Computed values

LDA predicts that tetragonal ordered HgS₀.₅Se₀.₅ (#122) has a cell volume per atom of 26.3 A^3/atom.